DFT results

| compound | space group | system | functional | remark | result |
|---|---|---|---|---|---|
| HfRu4Y3 | P4/mmm | - | DFT (r2SCAN) | - | hafnium electric field gradient (Vzz) 5.81 ×10²¹ V/m²; ηQ(Hf) 0.00; modulus of the hafnium nuclear quadrupole coupling e²Qq/h 474 MHz; highest-frequency Hf NQR line 102 MHz |
| Sc3SiS2 | Immm | +0.5% biaxial strain in the (001) plane | PET-OMat-S (machine-learned potential) | - | V/N 19 Å^3/atom |
| SbAsTeSe2 | R3m | - | r2SCAN+D4 | - | theoretical density 5.93 g cm⁻³; energy relative to competing phases 9 meV atom⁻¹ |
| AgHf2Ti | P4/mmm | - | DFT (r2SCAN) | - | minimum Hf–Ti interatomic distance 2.97 Å; minimum Hf–Ag interatomic distance 3.01 Å |
| CaCoIrP2 | I-4m2 | - | DFT (r2SCAN) | - | shear modulus of elasticity 78.5 GPa; tensile modulus 193 GPa; Poisson's ratio 0.23; theoretical density 7.74 g cm⁻³; B 115 GPa; AU 0.28 |
| MgPbSSe | R3m | - | ωB97X | - | calculated lowest direct bandgap 5.740 eV |
| AgAuBa2Sb2 | Pc | +1% uniaxial strain along [100] | DFT-PBEsol | - | V/N 31 Å^3/atom |
| Bi2O6TiZn | R3 | - | DFT (r2SCAN) | - | hole effective mass mh* harmonically averaged over directions 1.550 mₑ |
| Li2UPuN4 | I-4m2 | - | DFT (r2SCAN) | - | total magnetic moment per atom 0.5 μB per atom |
| Ba3GaAs3 | Pnma | - | hybrid DFT (HSE06) | - | calculated energy band gap 1.3 eV |
| GeMoO4 | I41md | - | r2SCAN+U | - | convex hull distance ΔE_hull 32 meV atom⁻¹; theoretical density 6.16 g cm⁻³ |
| Fe6ScSn6 | P6/mmm | - | DFT (r2SCAN) | - | product of resistivity and electron mean free path along the least favourable axis 28.3 ×10⁻¹⁶ Ω m² |
| Tl2CaS4 | R-3m | - | HSE06+D3 | - | calculated energy band gap 0.8 eV |
| CdRh2Sr2 | Immm | - | DFT (r2SCAN) | - | cadmium electric field gradient (Vzz) 16.8 ×10²¹ V/m²; ηQ(Cd) 0.58 |
| C6H6BBrO2 | P-1 | - | r2SCAN+rVV10 | - | elastic modulus c24 -3.5 GPa; elastic modulus c25 0.6 GPa; elastic modulus c26 1.2 GPa; elastic modulus c34 -3.5 GPa; elastic modulus c35 3.1 GPa; elastic modulus c36 -2.5 GPa |
| YAg2In | Fm-3m | - | DFT (r2SCAN) | - | Drude plasma energy 4.9 eV; square root of the mean-square Fermi velocity 0.74 ×10⁶ m/s; spin-summed Fermi-level DOS 0.35 per eV per atom; electron–phonon mass-enhancement parameter λ 0.39; λtr 0.43; λtr-weighted median phonon energy 6.9 meV |
| LiNaO4Se | I-4 | - | MACE-MPA-0 (machine-learned potential) | - | elastic stiffness c44 11.15 GPa; isotropic Poisson ratio (VRH) 0.356; speed of sound (longitudinal, polycrystalline) 4.184 km s⁻¹; polycrystalline shear wave velocity 1.978 km s⁻¹; θD^el 265.8 K |
| Zr2AuAg | I4/mmm | (100) surface, 6.3 Å film | DFT-PBEsol | doubtful | D(E) averaged from about 0.2 eV below to about 0.2 eV above EF 1.229 states/eV per atom |
| SeTeY | Immm | - | r2SCAN+rVV10 | - | V/N 28 Å^3/atom |
| AuIn4Sb5 | Imm2 | - | DFT-PBEsol | - | wavenumber of the lowest-lying optical phonon at the Brillouin zone centre (negative if imaginary) 20.24 1/cm |
| BaPt2GeBi | P21/m | - | PET-OMat-S (machine-learned potential) | - | ΔEf -0.7 eV per atom |
| Sc3Os3Ge2B | P-6 | (11-21) surface | DFT (r2SCAN) | - | E_surf 1.9 J/m2 |
| Br6CaKY | P-31c | - | r2SCAN+rVV10 | - | convex hull distance ΔE_hull 10 meV atom⁻¹; atomisation energy per atom 3.99 eV per atom; theoretical density 3.38 g cm⁻³ |
| O4Se3Sr4 | Pm | - | DFT (r2SCAN) | - | elastic modulus c46 1.0 GPa |
| Sn3Y | Cmcm | at 2 GPa | HISS | - | calculated energy band gap 0.0 eV |
| AuHLa | P4/nmm | - | DFT (r2SCAN) | - | calculated band gap with SOC 0.00 eV |
| amorphous Ge23Se77 | - | - | r2SCAN with HSE06's shift | a learned potential made the glass; this method failed a lab check: Tauc gap, between like materials | calculated optical gap E_opt from Tauc extrapolation 1.749 eV |
| Ba4CuNb3O12 | Im-3m | - | DFT (r2SCAN) | has imaginary modes | largest imaginary phonon frequency -199 1/cm |
| Na2ZnSnO4 | I-4 | - | hybrid DFT (HSE06) | - | calculated minimum direct energy gap 3.20 eV |
| FeGa3Ir2 | P4/mmm | - | hybrid DFT (HSE06) | - | calculated energy band gap 0.0 eV |
| BaO3Sr2 | Immm | - | hybrid DFT (HSE06) | - | ΔEf -2.7 eV per atom |
| IrRhW2 | Pmmm | - | DFT (r2SCAN) | - | imaginary dielectric function ε2 (interband only) at 0.5 eV 17; imaginary dielectric function ε2 (interband only) at 0.75 eV 16; imaginary dielectric function ε2 (interband only) at 1 eV 24; imaginary dielectric function ε2 (interband only) at 1.25 eV 28; imaginary dielectric function ε2 (interband only) at 1.5 eV 33; imaginary dielectric function ε2 (interband only) at 2 eV 34 |